When conduction electrons in O5Ta2 (Pmmn, No. 59) is calculated with HSE06 + spin-orbit coupling, the S (900 K, doping 1e+18 cm⁻³) is -679 μV K⁻¹, the S (900 K, doping 1e+19 cm⁻³) is -481 μV K⁻¹, the S (900 K, doping 1e+20 cm⁻³) is -288 μV K⁻¹ and the S (900 K, doping 1e+21 cm⁻³) is -124 μV K⁻¹.
We ran HSE06 + spin-orbit coupling on electrons in Y4Te3S4 (C2/m) and found that its S (900 K, doping 1e+18 cm⁻³) is -706 μV K⁻¹, its S (900 K, doping 1e+19 cm⁻³) is -508 μV K⁻¹, its S (900 K, doping 1e+20 cm⁻³) is -311 μV K⁻¹ and its S (900 K, doping 1e+21 cm⁻³) is -113 μV K⁻¹.
We ran r2SCAN + spin-orbit coupling on conduction electrons in As3Ga4Sb (P-43m, No. 215) (remark: The undoped crystal's own electrons and holes change the coefficient by 10 μV/K or more up to 10¹⁸ per cm³ at 900 K, and the second set's often at heavier doping and lower temperature too. Those values hang on the gap, and on giving electrons and holes the same relaxation time. r2SCAN usually makes a gap too narrow. HSE06 gives these bands a gap of 0.69 eV) and found that its S (900 K, doping 1e+18 cm⁻³) is -188 μV K⁻¹, its S (900 K, doping 1e+19 cm⁻³) is -175 μV K⁻¹ and its S (900 K, doping 1e+20 cm⁻³) is -140 μV K⁻¹.
When conduction electrons in MgS4Zn3 (P-43m, No. 215) is calculated with HSE06 + spin-orbit coupling, the S (900 K, doping 1e+18 cm⁻³) is -443 μV K⁻¹, the S (900 K, doping 1e+19 cm⁻³) is -250 μV K⁻¹ and the S (900 K, doping 1e+20 cm⁻³) is -94 μV K⁻¹.